First-principles data

compound & space group & theory & magnetic moment [μB/formula unit] \\
\hline
rhombohedral Pd2PtAg & No. 166 & DFT-r2SCAN & 0.71 \\